Computed values

Within HSE06, MgCdGeO4 (P4122) is found to have a net magnetic moment of 0.00 μB per formula unit.
Within r2SCAN, cubic As1 Pd1 Te1 (P2₁3) is found to have a net magnetic moment of 0.00 μB per formula unit.
Within r2SCAN, orthorhombic Dy1 Na1 O6 Ti2 (Pmc2₁) (remark: 4f moments left out) is found to have a net magnetic moment of 0.00 μB per formula unit.
monoclinic Be17 Nb2 (C2/m) was studied in r2SCAN, where its net magnetic moment equals 0.00 μB per formula unit.
kaliochalcite (KH₃Cu₂S₂O₁₀) was studied in LDA+U (remark: other calculations of this phase find no net moment), where its net magnetic moment equals 2.00 μB per formula unit.
Within PBEsol, tetragonal Ag2 Be1 O4 Si1 (I4̄) is found to have a net magnetic moment of 0.00 μB per formula unit.
triclinic C16 S2 Te1 (P1̄) was studied in r2SCAN+rVV10, where its net magnetic moment equals 0.00 μB per formula unit.
tetragonal Li1 Lu1 O2 (I4₁/amd) was studied in r2SCAN, where its net magnetic moment equals 0.00 μB per formula unit.
Within HSEsol, chalcopyrite copper indium telluride is found to have a net magnetic moment of 0.00 μB per formula unit.
orthorhombic Au2 Ba1 Mg5 (Immm) was studied in r2SCAN, where its net magnetic moment equals 0.00 μB per formula unit.
post-perovskite CaRhO₃ was studied in r2SCAN, where its net magnetic moment equals 1.0 μB per formula unit.
rhombohedral Ge2 Li12 S5 (R3̄m) was studied in r2SCAN, where its net magnetic moment equals 0.00 μB per formula unit.